DFT results

crystal	space group	case	method	result
FeSi-type ruthenium monosilicide	-	-2% (111) biaxial strain	r²SCAN	lowest optical-branch frequency at the BZ center (negative for an imaginary mode) 168.5 cm⁻¹
Rb2PbZnF6	Fm-3m	-	GGA-PBEsol	lowest optical-branch frequency at the BZ center (negative for an imaginary mode) -59.01 cm⁻¹; average high-frequency dielectric constant 2.719; directionally averaged long-wavelength refractive index 1.649; signed birefringence (nε − nω) 0.000
Sc₂ZnGeO₆	R3	shear strain of +1.8% between the [11-20] and [1-100] directions	GGA-PBEsol	lowest optical-branch frequency at the BZ center (negative for an imaginary mode) 101.8 cm⁻¹; average high-frequency dielectric constant 4.712; directionally averaged long-wavelength refractive index 2.171
Cd₃MgS₂Te₂	R3m	-	PET-OMAD-S (machine-learned potential)	lowest optical-branch frequency at the BZ center (negative for an imaginary mode) 24.52 cm⁻¹; average κL at 300 K 2.647 W m⁻¹ K⁻¹; κL (⊥ c, 300 K) 3.257 W m⁻¹ K⁻¹; c-axis component of the lattice thermal conductivity tensor at 300 K 1.427 W m⁻¹ K⁻¹; average κL at 300 K (isotopically pure) 2.695 W m⁻¹ K⁻¹
Sn₃Ge₂Pb	I-4m2	-	HSE	lowest optical-branch frequency at the BZ center (negative for an imaginary mode) 33.98 cm⁻¹
thortveitite-type indium disilicate	-	+2% axial strain in the [001] direction	r²SCAN	lowest optical-branch frequency at the BZ center (negative for an imaginary mode) 110.9 cm⁻¹
NaTbO₂	I4₁/amd	under biaxial strain of +1% in the (001) plane, other dimensions fixed	PET-OMat-S (machine-learned potential)	lowest optical-branch frequency at the BZ center (negative for an imaginary mode) 78.50 cm⁻¹
ScCu₅	F-43m	-	MACE-MPA-0 (machine-learned potential)	lowest optical-branch frequency at the BZ center (negative for an imaginary mode) 83.77 cm⁻¹
AgHS	Aem2	+1.5% (100) biaxial strain	r2SCAN+D3(BJ)	lowest optical-branch frequency at the BZ center (negative for an imaginary mode) 47.23 cm⁻¹
SnMoS₄	Cm	under biaxial strain of +4.5% in the (100) plane, other dimensions fixed	rVV10	lowest optical-branch frequency at the BZ center (negative for an imaginary mode) 60.30 cm⁻¹
SrGaH5	P21	on the lattice of BaGaH5	r²SCAN	lowest optical-branch frequency at the BZ center (negative for an imaginary mode) 39.74 cm⁻¹; average high-frequency dielectric constant 3.519; directionally averaged long-wavelength refractive index 1.876
LaFe₂Ge₂	I4/mmm	uniaxial ε_[100] = +1.6%, ε⊥ = 0	HSE	lowest optical-branch frequency at the BZ center (negative for an imaginary mode) 102.0 cm⁻¹
YNi₄Cu	F-43m	-	GGA-PBEsol	lowest optical-branch frequency at the BZ center (negative for an imaginary mode) 110.9 cm⁻¹
MnP-type palladium monosilicide	-	-1.2% (100) biaxial strain	PET-OMat-S (machine-learned potential)	lowest optical-branch frequency at the BZ center (negative for an imaginary mode) 82.11 cm⁻¹
Sr₂V₃O₈	C2/m	-	MACE-MPA-0 (machine-learned potential)	lowest optical-branch frequency at the BZ center (negative for an imaginary mode) 106.5 cm⁻¹
CdSnSe2	P4/mmm	on the lattice of CdPbSe2	SevenNet-0 (machine-learned potential)	lowest optical-branch frequency at the BZ center (negative for an imaginary mode) -61.86 cm⁻¹
Co2PdPt2	C2/m	-	EAM (force field)	lowest optical-branch frequency at the BZ center (negative for an imaginary mode) 84.15 cm⁻¹
Rb2CaCl2I2	I4/mmm	+2% biaxial strain in the (001) plane	r²SCAN	lowest optical-branch frequency at the BZ center (negative for an imaginary mode) 32.37 cm⁻¹; average high-frequency dielectric constant 2.737; directionally averaged long-wavelength refractive index 1.655; signed birefringence (nε − nω) 0.039
Cr₅Cu	Cmmm	-	HSE	lowest optical-branch frequency at the BZ center (negative for an imaginary mode) 134.8 cm⁻¹
BaCd2N2	P-3m1	-	LDA	lowest optical-branch frequency at the BZ center (negative for an imaginary mode) 91.28 cm⁻¹
CaVZnF₆	P312	+1.2% (0001) biaxial strain	CAM-B3LYP	lowest optical-branch frequency at the BZ center (negative for an imaginary mode) 123.8 cm⁻¹
WMoRhRu	Pmmm	-	r²SCAN	lowest optical-branch frequency at the BZ center (negative for an imaginary mode) 106.9 cm⁻¹; dimensionless electron–phonon coupling λel-ph 0.565; conduction-electron mean free path at 300 K 7.334 nm
HgZnCdSe₃	Cc	+2% axial strain in the [010] direction	Stillinger-Weber (force field)	lowest optical-branch frequency at the BZ center (negative for an imaginary mode) 59.41 cm⁻¹
VFeSb	F-43m	-0.8% (001) biaxial strain	GGA-PBEsol	lowest optical-branch frequency at the BZ center (negative for an imaginary mode) 215.8 cm⁻¹
Sr3Al2In4	C2/m	-	GGA-PBEsol	lowest optical-branch frequency at the BZ center (negative for an imaginary mode) 38.96 cm⁻¹
ScAsTe	P4/nmm	-	LDA	lowest optical-branch frequency at the BZ center (negative for an imaginary mode) 75.44 cm⁻¹
Ir2Si3	P-3m1	-	PET-OMat-S (machine-learned potential)	lowest optical-branch frequency at the BZ center (negative for an imaginary mode) 79.62 cm⁻¹
Mg3WP3	Cmcm	-	r²SCAN	lowest optical-branch frequency at the BZ center (negative for an imaginary mode) -48.86 cm⁻¹
NiW3B4	Cm	+3.6% shear strain between [100] and [010]	MACE-MPA-0 (machine-learned potential)	lowest optical-branch frequency at the BZ center (negative for an imaginary mode) 76.10 cm⁻¹
RaCaSe₂	R-3m	same cell size and shape as RaPbSe₂	HSE	lowest optical-branch frequency at the BZ center (negative for an imaginary mode) 72.78 cm⁻¹
V₃Ta₂MoC₆	P4mm	-	SevenNet-0 (machine-learned potential)	lowest optical-branch frequency at the BZ center (negative for an imaginary mode) 40.76 cm⁻¹
Y₂C₃N₆	C2/m	+1.2% (001) biaxial strain	r²SCAN	lowest optical-branch frequency at the BZ center (negative for an imaginary mode) 107.0 cm⁻¹; average high-frequency dielectric constant 4.157; directionally averaged long-wavelength refractive index 2.039